InP (zincblende, F-43m, Z = 4, 298 K) | measured | volume of the unit cell 205 Å³